At the r2SCAN with HSE06 band edges level, the point defect Ndᵢ in alpha-B₃NdO₆ shows a ZPL energy for hole capture by the +2 charge state of 4.15 eV, a lattice relaxation energy for hole capture by the +2 charge state of 0.97 eV, an average phonon energy ⟨ħω⟩ for hole trapping at a defect of charge +2 of 68 meV, a classical hole capture barrier (q = +2) of 2.62 eV, a PL peak position for radiative hole capture by the +2 charge state of 3.19 eV and a PL FWHM (300 K, hole capture, initial charge +2) of 0.65 eV.
At the r2SCAN with HSE06 band edges level, the point defect Na_Ca in CaHNaO₄Si (#4) (remark: further charges may be stable) shows an E_ZPL (electron capture, initial charge 0) of 4.49 eV, an E_rel (e⁻ capture at q = 0) of 1.54 eV, an average phonon energy for electron capture in charge state 0 of 114 meV, a lower limit on the Huang–Rhys factor for electron capture by a center of charge 0 of 13.5, a classical CC-diagram barrier to nonradiative electron trapping by a defect of charge 0 of 1.42 eV and a free-to-bound emission peak (radiative electron capture, initial q = 0) of 2.95 eV.
According to r2SCAN with HSE06 band edges, the point defect S_Zn in Ga₂S₄Zn (#111) (remark: further charges may be stable) has a ZPL energy for hole capture by the -2 charge state of 2.20 eV, a lattice relaxation energy for hole capture by the -2 charge state of 0.55 eV, an average phonon energy ⟨ħω⟩ for hole trapping at a defect of charge -2 of 25 meV, a classical hole capture barrier (q = -2) of 1.23 eV, a PL peak position for radiative hole capture by the -2 charge state of 1.65 eV and a PL FWHM (300 K, hole capture, initial charge -2) of 0.41 eV.
According to r2SCAN with HSE06 band edges, the point defect Fe_Ac in AcFS (#129) has an E_ZPL (electron capture, initial charge 0) of 1.56 eV, an E_rel (e⁻ capture at q = 0) of 0.97 eV, an average phonon energy for electron capture in charge state 0 of 20 meV, a lower limit on the Huang–Rhys factor for electron capture by a center of charge 0 of 48.4, a classical CC-diagram barrier to nonradiative electron trapping by a defect of charge 0 of 0.09 eV and a free-to-bound emission peak (radiative electron capture, initial q = 0) of 0.58 eV.
According to r2SCAN with HSE06 band edges, Br on Te's site in marcasite FeTe2 (Pnnm) has an E_ZPL (electron capture, initial charge +1) of 0.76 eV, an E_rel (e⁻ capture at q = +1) of 0.11 eV, an average phonon energy for electron capture in charge state +1 of 26 meV, a lower limit on the Huang–Rhys factor for electron capture by a center of charge +1 of 4.2, a classical CC-diagram barrier to nonradiative electron trapping by a defect of charge +1 of 0.95 eV and a free-to-bound emission peak (radiative electron capture, initial q = +1) of 0.65 eV.
According to r2SCAN with HSE06 band edges, the point defect Tiᵢ in BaO₁₁Ti₅ (#14) (remark: further charges may be stable) has a ZPL energy for hole capture by the +3 charge state of 3.37 eV, a lattice relaxation energy for hole capture by the +3 charge state of 0.79 eV, an average phonon energy ⟨ħω⟩ for hole trapping at a defect of charge +3 of 79 meV, a lower bound on the HR factor for hole capture at charge +3 of 10.0 and a PL peak position for radiative hole capture by the +3 charge state of 2.58 eV.
According to r2SCAN with HSE06 band edges, O vacancy in LiNbO2 (P63/mmc) has a ZPL energy for hole capture by the -1 charge state of 1.65 eV, a lattice relaxation energy for hole capture by the -1 charge state of 0.31 eV, an average phonon energy ⟨ħω⟩ for hole trapping at a defect of charge -1 of 68 meV, a lower bound on the HR factor for hole capture at charge -1 of 4.6, a classical hole capture barrier (q = -1) of 1.44 eV and a PL peak position for radiative hole capture by the -1 charge state of 1.34 eV.
According to r2SCAN with HSE06 band edges, the point defect Srᵢ in O₉Sr₃W₂ (#15) (remark: further charges may be stable) has a ZPL energy for hole capture by the +1 charge state of 3.61 eV, a lattice relaxation energy for hole capture by the +1 charge state of 0.78 eV, an average phonon energy ⟨ħω⟩ for hole trapping at a defect of charge +1 of 78 meV, a classical hole capture barrier (q = +1) of 2.54 eV, a PL peak position for radiative hole capture by the +1 charge state of 2.83 eV and a PL FWHM (300 K, hole capture, initial charge +1) of 0.61 eV.
At the r2SCAN with HSE06 band edges level, the point defect Nb_Zr in O₂Zr (#137) shows a ZPL energy for hole capture by the 0 charge state of 4.06 eV, a lattice relaxation energy for hole capture by the 0 charge state of 0.92 eV, an average phonon energy ⟨ħω⟩ for hole trapping at a defect of charge 0 of 69 meV, a lower bound on the HR factor for hole capture at charge 0 of 13.3, a classical hole capture barrier (q = 0) of 2.66 eV and a PL peak position for radiative hole capture by the 0 charge state of 3.13 eV.
At the r2SCAN with HSE06 band edges level, the point defect Mg_Ga in Ga₂O₄Sr (#14) (4e site (0.3, 0.59, 0.89)) (remark: further charges may be stable) shows an E_ZPL (electron capture, initial charge 0) of 3.46 eV, an E_rel (e⁻ capture at q = 0) of 1.67 eV, an average phonon energy for electron capture in charge state 0 of 48 meV, a lower limit on the Huang–Rhys factor for electron capture by a center of charge 0 of 34.7, a classical CC-diagram barrier to nonradiative electron trapping by a defect of charge 0 of 0.48 eV and a free-to-bound emission peak (radiative electron capture, initial q = 0) of 1.79 eV.
According to r2SCAN+rVV10 with HSE06 band edges, the point defect V_Sc in I₃Sc (#148) has an E_ZPL (electron capture, initial charge -2) of 1.13 eV, an E_rel (e⁻ capture at q = -2) of 0.78 eV, an average phonon energy for electron capture in charge state -2 of 16 meV, a lower limit on the Huang–Rhys factor for electron capture by a center of charge -2 of 48.8 and a classical CC-diagram barrier to nonradiative electron trapping by a defect of charge -2 of 0.04 eV.
According to DD-RSH-CAM, the point defect Al_C in C (#227) has an E_ZPL (electron capture, initial charge 0) of 4.40 eV and an average phonon energy for electron capture in charge state 0 of 146 meV.
At the r2SCAN with HSE06 band edges level, the point defect V_K in IKO₄ (#88) (remark: further charges may be stable) shows an E_ZPL (electron capture, initial charge 0) of 2.63 eV, an E_rel (e⁻ capture at q = 0) of 1.89 eV, an average phonon energy for electron capture in charge state 0 of 47 meV, a lower limit on the Huang–Rhys factor for electron capture by a center of charge 0 of 40.3 and a classical CC-diagram barrier to nonradiative electron trapping by a defect of charge 0 of 0.07 eV.
At the r2SCAN+rVV10 with HSE06 band edges level, Ga on In's site in InGaS3 (Cmc21) shows an E_ZPL (electron capture, initial charge +1) of 2.52 eV, an E_rel (e⁻ capture at q = +1) of 0.57 eV, an average phonon energy for electron capture in charge state +1 of 24 meV, a lower limit on the Huang–Rhys factor for electron capture by a center of charge +1 of 24.2, a classical CC-diagram barrier to nonradiative electron trapping by a defect of charge +1 of 1.65 eV and a free-to-bound emission peak (radiative electron capture, initial q = +1) of 1.95 eV.
According to r2SCAN+rVV10 with HSE06 band edges, the point defect V_Se in In₂Se₃TeZn (#1) (Wyckoff position 1a (0.65, 0.62, 0.75)) (remark: further charges may be stable) has an E_ZPL (electron capture, initial charge +2) of 1.09 eV, an average phonon energy for electron capture in charge state +2 of 8 meV, a lower limit on the Huang–Rhys factor for electron capture by a center of charge +2 of 120.1 and a classical CC-diagram barrier to nonradiative electron trapping by a defect of charge +2 of 0.00 eV.
According to r2SCAN with HSE06 band edges, the point defect Tiᵢ in CN₄Si₂ (#41) has an E_ZPL (electron capture, initial charge +1) of 3.09 eV, an E_rel (e⁻ capture at q = +1) of 1.72 eV, an average phonon energy for electron capture in charge state +1 of 52 meV, a lower limit on the Huang–Rhys factor for electron capture by a center of charge +1 of 33.2, a classical CC-diagram barrier to nonradiative electron trapping by a defect of charge +1 of 0.27 eV and a free-to-bound emission peak (radiative electron capture, initial q = +1) of 1.37 eV.